First-principles data

PrPd5Zn2 (space group I4/mmm) by PBEsol -> D_calc 10.53 g/cm^3, DOS(EF) 0.35 per eV per atom
K2NiFeO4 (space group I-4) by r2SCAN+U -> D_calc 3.48 g/cm^3